Au3Cr [#221] by DFT-PBEsol -> net moment 1.1 μB per atom
Ca3GaN3 [Cmce] by DFT-r2SCAN -> r2SCAN gap without the coupling 2.49 eV